formula; symmetry; functional; remark; result
NbSeCl3; P2/c; r²SCAN + SOC; The undoped crystal's own electrons and holes change the coefficient by 10 μV/K or more up to 10¹⁹ per cm³ at 900 K, and the second set's often at heavier doping and lower temperature too. Those values hang on the gap, and on giving electrons and holes the same relaxation time. r2SCAN usually makes a gap too narrow. HSE06 gives these bands a gap of 1.81 eV; "intrinsic electron or hole concentration at 600 K 1.5e+16 per cm³; intrinsic electron or hole concentration at 900 K 9.3e+17 per cm³"
Ag5VO4F2; Amm2; r²SCAN + SOC; The undoped crystal's own electrons and holes change the coefficient by 10 μV/K or more up to 10¹⁹ per cm³ at 900 K, and the second set's often at heavier doping and lower temperature too. Those values hang on the gap, and on giving electrons and holes the same relaxation time. r2SCAN usually makes a gap too narrow. HSE06 gives these bands a gap of 1.97 eV; "intrinsic electron or hole concentration at 600 K 2e+16 per cm³; intrinsic electron or hole concentration at 900 K 8.7e+17 per cm³"
cuprite (cuprous oxide); -; HSE06 + SOC; -; intrinsic electron or hole concentration at 900 K 7.9e+14 per cm³
corundum-type indium sulfide; -; HSE06 + SOC; -; intrinsic electron or hole concentration at 900 K 8.7e+15 per cm³
Bi4GeTe6S; P-3m1; r²SCAN + SOC; The undoped crystal's own electrons and holes change the coefficient by 10 μV/K or more up to 10¹⁹ per cm³ at 300 K, up to 10²⁰ at 600 K and up to 10²⁰ at 900 K, and the second set's often at heavier doping and lower temperature too. Those values, of which some even have their sign reversed, hang on the gap, and on giving electrons and holes the same relaxation time. r2SCAN can close a real gap. HSE06 gives these bands a gap of 0.06 eV; "intrinsic electron or hole concentration at 300 K 2.8e+18 per cm³; intrinsic electron or hole concentration at 600 K 1.4e+19 per cm³; intrinsic electron or hole concentration at 900 K 3.8e+19 per cm³"
CuGaOS; P21/c; r²SCAN + SOC; The undoped crystal's own electrons and holes change the coefficient by 10 μV/K or more up to 10¹⁹ per cm³ at 600 K and up to 10²⁰ at 900 K, and the second set's often at heavier doping and lower temperature too. Those values, of which some even have their sign reversed, hang on the gap, and on giving electrons and holes the same relaxation time. r2SCAN usually makes a gap too narrow. HSE06 gives these bands a gap of 1.33 eV; "intrinsic electron or hole concentration at 300 K 5.1e+15 per cm³; intrinsic electron or hole concentration at 600 K 9.8e+17 per cm³; intrinsic electron or hole concentration at 900 K 7e+18 per cm³"
MoTe4Br; P-1; HSE06 + SOC; -; "intrinsic electron or hole concentration at 600 K 6.9e+14 per cm³; intrinsic electron or hole concentration at 900 K 9.2e+16 per cm³"
BaTaS3; P63/mmc; r²SCAN + SOC; The undoped crystal's own electrons and holes change the coefficient by 10 μV/K or more up to 10²¹ per cm³ at 300 K, up to 10²¹ at 600 K and up to 10²¹ at 900 K, and the second set's often at heavier doping and lower temperature too. Those values, of which some even have their sign reversed, hang on the overlap, and on giving electrons and holes the same relaxation time. r2SCAN can close a real gap; "intrinsic electron or hole concentration at 300 K 7.5e+20 per cm³; intrinsic electron or hole concentration at 600 K 7.9e+20 per cm³; intrinsic electron or hole concentration at 900 K 8.6e+20 per cm³"
Ga2GeTe; I-42d; r²SCAN + SOC; The undoped crystal's own electrons and holes change the coefficient by 10 μV/K or more up to 10¹⁸ per cm³ at 900 K, and the second set's often at heavier doping and lower temperature too. Those values hang on the gap, and on giving electrons and holes the same relaxation time. r2SCAN usually makes a gap too narrow. HSE06 gives these bands a gap of 1.00 eV; "intrinsic electron or hole concentration at 600 K 1.7e+16 per cm³; intrinsic electron or hole concentration at 900 K 4.2e+17 per cm³"
CdZnSe2; P-4m2; r²SCAN + SOC; -; intrinsic electron or hole concentration at 900 K 9.6e+15 per cm³
BTe; R-3m; HSE06 + SOC; -; intrinsic electron or hole concentration at 900 K 7.4e+14 per cm³
ZrSnTe; P4/nmm; HSE06 + SOC; -; "intrinsic electron or hole concentration at 300 K 1.8e+20 per cm³; intrinsic electron or hole concentration at 600 K 3e+20 per cm³; intrinsic electron or hole concentration at 900 K 4.5e+20 per cm³"
RhAsTe; P213; r²SCAN + SOC; The undoped crystal's own electrons and holes change the coefficient by 10 μV/K or more up to 10¹⁸ per cm³ at 600 K and up to 10¹⁹ at 900 K, and the second set's often at heavier doping and lower temperature too. Those values hang on the gap, and on giving electrons and holes the same relaxation time. r2SCAN usually makes a gap too narrow. HSE06 gives these bands a gap of 0.96 eV; "intrinsic electron or hole concentration at 600 K 3.7e+17 per cm³; intrinsic electron or hole concentration at 900 K 6.4e+18 per cm³"
ordered Ba0.5Sr0.5Te2; P4/nbm; HSE06 + SOC; -; "intrinsic electron or hole concentration at 600 K 8.1e+15 per cm³; intrinsic electron or hole concentration at 900 K 3.6e+17 per cm³"
wurtzite GeSi; P63mc; r²SCAN + SOC; The undoped crystal's own electrons and holes change the coefficient by 10 μV/K or more up to 10¹⁸ per cm³ at 600 K and up to 10¹⁹ at 900 K, and the second set's often at heavier doping and lower temperature too. Those values, of which some even have their sign reversed, hang on the gap, and on giving electrons and holes the same relaxation time. r2SCAN usually makes a gap too narrow. HSE06 gives these bands a gap of 0.91 eV; "intrinsic electron or hole concentration at 300 K 1.3e+14 per cm³; intrinsic electron or hole concentration at 600 K 1.7e+17 per cm³; intrinsic electron or hole concentration at 900 K 2.5e+18 per cm³"